DFT results

At the PBE level, orthorhombic Ge₂NbSi₂Ti₃ (space group Pmmm) shows a conventional cell volume of 126.1 Å³, a number of formula units Z of 1 and a volume per atom of 15.76 Å³. According to EAM (force field), orthorhombic CuFePd₂ (space group Fmmm) (remark: doubtful: it relaxed to a cell whose proportions differ from the given one's by over 8%) has a unit cell volume (Z = 4) of 214.6 Å³. At the r²SCAN+U level, tetragonal CoF₄Li₂ (space group I4/mmm) shows a unit-cell volume (14 atoms) of 140.1 Å³. At the PBEsol level, pyrite-type zinc diselenide shows a unit cell volume (12 atoms) of 243.3 Å³ and a volume per atom of 20.28 Å³. According to PBE, TaGeSi (space group I4mm) has a unit-cell volume of 93.68 Å³ and a number of atoms in the cell of 6. At the PBE level, rhombohedral CdTe₂Zn (space group R-3m) shows a cell volume V (hexagonal axes) of 316.1 Å³ and a number of formula units Z of 3. According to TM, rhombohedral Ga₅N₄P (space group R3m) has a volume of the conventional unit cell (hexagonal axes) of 388.4 Å³, a number of atoms in the cell of 30 and a volume per atom of 12.95 Å³. At the r2SCAN level, Y2Mn2Ni (space group Cmce) shows a volume of the conventional unit cell (Z = 4) of 414.0 Å³. According to r²SCAN+D3(BJ), tetragonal O₂SnZn (space group P4mm) has a cell volume V (12 atoms) of 186.2 Å³ and a volume per atom of 15.51 Å³. According to r2SCAN, Cs2LiVO4 (space group Cmc21) has a unit cell volume (Z = 4) of 605.4 Å³. According to PBEsol, orthorhombic As₂CoRh (space group Pmn2₁) has a unit cell volume of 113.5 Å³ and a number of formula units Z of 2. According to r2SCAN, Ca3Pt8Bi (space group R3m) has a conventional cell volume (hexagonal axes, 36 atoms) of 677.5 Å³. At the r²SCAN+rVV10 level, RbCuSe (space group P63/mmc) shows a volume of the conventional unit cell (6 atoms) of 153.0 Å³. According to r2SCAN, Tb6Mg22Zr (space group R3m) has a volume of the unit cell (hexagonal axes) of 2169 Å³ and a number of atoms in the cell of 87. According to PBEsol, hexagonal Ga₂P₂Sr (space group P6₃/mmc) has a volume of the unit cell (Z = 2) of 219.0 Å³ and a volume per atom of 21.90 Å³. At the r2SCAN level, monoclinic lead(II) selenate shows a conventional cell volume of 362.2 Å³ and a number of formula units Z of 4. According to PBEsol, trigonal N₄Sc₂Zr₃ (space group P-3m1) has a unit cell volume (Z = 1) of 115.4 Å³. At the r²SCAN+rVV10 level, trigonal GeSbSe (space group P-3m1) shows a unit-cell volume of 334.4 Å³ and a number of atoms in the cell of 12. At the HSE06 level, orthorhombic Ba₂O₇Sb₂ (space group Imma) shows a cell volume (Z = 4) of 647.2 Å³ and a volume per atom of 14.71 Å³. At the r2SCAN level, Co2Se3 (space group P21/m) shows a volume of the conventional unit cell of 172.9 Å³ and a number of atoms in the cell of 10. At the PET-OMat-S (machine-learned potential) level, monoclinic Cu₃S₂Tl (space group C2/m) shows a volume of the conventional unit cell (Z = 4) of 439.3 Å³ and a volume per atom of 18.30 Å³. According to PBE+D3(BJ), orthorhombic AsB₄N₃ (space group Imm2) has a conventional cell volume of 173.7 Å³ and a number of formula units Z of 2. At the r²SCAN+D4 level, trigonal CdMg₅Se₆ (space group P3m1) shows a unit cell volume of 317.5 Å³, a number of atoms in the cell of 12 and a volume per atom of 26.45 Å³. At the r2SCAN level, orthorhombic IrO₄Y (space group Pca2₁) shows a conventional cell volume of 294.5 Å³ and a number of formula units Z of 4.